Simulation summary

* Cs2TaBrCl3I2 in No. 42: DFT (PBEsol) unit cell volume (Z = 4) 1247 Å³
* NiCu3 in No. 166: DFT (PBE) unit cell volume (hexagonal axes) 138.8 Å³, number of formula units Z 3
* CsRb3H4Po4 in No. 44: hybrid DFT (HSE06) unit cell volume 862.3 Å³, number of formula units Z 2
* scandium in No. 225: SCAN unit cell volume (4 atoms) 99.22 Å³
* TiNbN2 in No. 141: DFT (r2SCAN) unit cell volume 162.6 Å³, number of atoms in the cell 16
* Zr4Al2CN in P-3m1: DFT (PBEsol) unit cell volume (8 atoms) 132.4 Å³
* Fe3Rh2 in No. 166: DFT (r2SCAN) unit cell volume (hexagonal axes, 15 atoms) 196.3 Å³
* ordered HgS0.25Te0.75 in No. 38: DFT (PBEsol) (remark: doubtful: two programs disagree under PBEsol) unit cell volume (16 atoms) 513.6 Å³
* TiTa2AlC2 in No. 156: DFT (PBEsol) unit cell volume 154.1 Å³, number of atoms in the cell 12, volume per atom 12.84 Å³
* Rb2K2Sr3CaBi4 in Fmm2: DFT (r2SCAN) unit cell volume 2208 Å³, number of atoms in the cell 48, volume per atom 45.99 Å³
* spinel MnCr2S4 in Fd-3m: DFT (r2SCAN) (remark: not the ground state) unit cell volume 1039 Å³, number of atoms in the cell 56, volume per atom 18.56 Å³
* Co2AuGe4 in No. 166: DFT (r2SCAN) unit cell volume (hexagonal axes) 322.6 Å³, number of formula units Z 3, volume per atom 15.36 Å³
* OsBe2 in No. 189: DFT (r2SCAN) unit cell volume 86.31 Å³, number of atoms in the cell 9
* CuMgInTe3 in No. 122: r²SCAN+rVV10 unit cell volume 1489 Å³, number of formula units Z 8
* Cu16Hg7OsSi8Te24S8 in No. 8: r²SCAN+rVV10 unit cell volume (Z = 2) 3191 Å³, volume per atom 24.93 Å³
* YBO3 in R-3c: DFT (r2SCAN) unit cell volume (hexagonal axes) 356.4 Å³, number of atoms in the cell 30
* NaCl-type tin arsenide: DFT (PBE) unit cell volume 195.5 Å³, number of atoms in the cell 8
* ScNi4Ge2 in No. 136: DFT (r2SCAN) unit cell volume 184.7 Å³, number of formula units Z 2, volume per atom 13.19 Å³
* sodium gallate in No. 160: vdW-DF2 unit cell volume (hexagonal axes) 137.8 Å³, number of formula units Z 3
* Si8Ge3C in No. 6: GFN1-xTB (tight binding) unit cell volume (Z = 1) 239.8 Å³, volume per atom 19.99 Å³
* CaAl4As4Se in No. 160: PET-OMat-S (machine-learned potential) unit cell volume (hexagonal axes, 30 atoms) 763.7 Å³, volume per atom 25.46 Å³
* hexagonal GST-147: HSE06+D3 unit cell volume (12 atoms) 352.7 Å³, volume per atom 29.39 Å³
* HfB2O5 in P21/c: MS2 unit cell volume 269.4 Å³, number of atoms in the cell 32
* MoPt2Cu in No. 123: PET-OMat-S (machine-learned potential) unit cell volume (4 atoms) 58.31 Å³
* LiScTeS4 in No. 74: DFT (r2SCAN) unit cell volume 628.0 Å³, number of formula units Z 4
* Cs3C14 in No. 164: r²SCAN+rVV10 unit cell volume 816.5 Å³, number of formula units Z 3
* Cs2PbF6 in No. 225: DFT (PBE) unit cell volume (Z = 4) 854.5 Å³
* Cd2MgS2Se in No. 44: DFT (PBE) (remark: doubtful: the cell isn't fully relaxed) unit cell volume (Z = 2) 319.6 Å³
* Ba8CaSe3Te6 in No. 157: DFT (PBEsol) unit cell volume 691.6 Å³, number of atoms in the cell 18
* InCr(BO3)2 in No. 148: r²SCAN+U+rVV10 unit cell volume (hexagonal axes, 30 atoms) 284.4 Å³
* KV2F7 in I4/mmm: r²SCAN+U unit cell volume 244.8 Å³, number of formula units Z 2
* SrCu2GeS4 in No. 154: hybrid DFT (HSE06) unit cell volume 504.0 Å³, number of atoms in the cell 24